Simulation summary

Task: estimate the WC result for theta-Al₂Cu ((100) in-plane biaxial strain of +2.4%).
Answer: near-Fermi-level density of states (DOS, window half-width ≈ 0.2 eV) 0.345 states/eV per atom

Q: What does r2SCAN+rVV10 give for the LiCl(100)/rhombohedral CuAlO₂(011̄2) interface?
A: The W_sep is 0.431 J/m2, the shortest interatomic distance across the interface is 1.98 Å and the interfacial dipole shift is -0.255 eV.